Sn2GeSi [I-42d], temperature: 900 | Boltzmann equation in the hybrid HSE06 | mean phonon thermal conductivity at 900 K from Boltzmann transport with the HSE06 hybrid functional 14.86 W/(m K) | κ_L along the lowest-κ direction at 900 K (HSE06, BTE) 14.06 W/(m K) | κ_ph anisotropy ratio (max/min, 900 K, HSE06-BTE) 1.09 | average phonon broadening relative to mode frequency at 900 K from the BTE with the HSE06 hybrid functional 1.70 %
La2Rh3AuGe4 [P-4m2] | HSE06 | calculated E_g 0.0 eV
orthorhombic Mn2RuSi [Pmm2] | r2SCAN | ΔH_f -0.3 eV atom⁻¹
Zn2GeSiP4 [I-4], Ge vacancy | r2SCAN with HSE06 band edges (remark: further charges may be stable) | N_unpaired (q = +2) 0.00 | N_unpaired (q = +1) 1 | N_unpaired (q = 0) 0.00 | N_unpaired (q = -3) 1
trigonal YIn2S3 [P-3m1], in the unit cell of YSc2S3 | TM | DOS within ~0.2 eV of E_F 0.512 states/eV per atom
rhombohedral PuI2F [R3m] | r2SCAN+rVV10 | m_e* in the ab plane 6.6 m_e | m_e*[001] 24 m_e
ZnTiNb2O8 [P2], at 300 K | r2SCAN | κ_ph ∥ a 3.4 W/(m K) | κ_ph ∥ b 1.9 W/(m K) | c-axis phonon thermal conductivity k_ph 4.5 W/(m K)
Ba2MoO5 [P1] | r2SCAN | C24 0.0 GPa | C25 0.5 GPa | C26 0.2 GPa | C34 0.1 GPa | C35 -0.2 GPa | C36 -2.7 GPa
orthorhombic SrRhGa2 [Cmcm] | r2SCAN | colour parameter L* 79 | CIELAB a* 4 | b* coordinate in CIELAB colour space 16 | C*_ab 16
cubic YPt4Cu [F-43m] | r2SCAN | reflection dip wavelength λ_dip 670 nm | reflectivity at the dip wavelength 53 %
TaSe2 [R-3m] | optPBE-vdW | DOS within ~0.2 eV of E_F 0.582 states/eV per atom | average band velocity magnitude at E_F 4.596 10⁵ m/s
triclinic LaY5Mo2O12 [P1] | HSE06 | calculated E_g 2.9 eV
rhombohedral zinc selenide (ZnSe) [R3m], electron carriers | r2SCAN + spin-orbit coupling | Seebeck coefficient at 300 K and a carrier concentration of 1e+18 cm⁻³ -236 μV K⁻¹ | Seebeck coefficient at 300 K and a carrier concentration of 1e+19 cm⁻³ -82 μV K⁻¹ | Seebeck coefficient at 300 K and a carrier concentration of 1e+20 cm⁻³ -24 μV K⁻¹
trigonal KZr2Ni2BiSb2 [P3m1], temperature: 300 | r2SCAN | κ_L along the highest-κ direction at 300 K (r2SCAN, BTE) 5.12 W/(m K) | Tr(κ_L)/3 of the isotopically pure material at 300 K (BTE, r2SCAN functional) 3.88 W/(m K) | four-phonon scattering fraction for heat-carrying modes at 300 K from the Boltzmann transport equation with r2SCAN 6.0 % | phonon mean free path at 50% cumulative lattice thermal conductivity at 300 K (BTE, r2SCAN) 27.6 nm | r2SCAN-BTE κ_l ∥ a at 300 K 5.12 W/(m K) | component of the lattice thermal conductivity tensor along b at 300 K (DFT-r2SCAN, BTE) 5.12 W/(m K)
Ag2S [Fd-3m] | r2SCAN | magnetization M 0.0 μ_B/atom
Tl2Se [P-3m1] | r2SCAN+rVV10 | average Bader volume of Tl 30.9 Å³ | average Bader volume of Se 32.7 Å³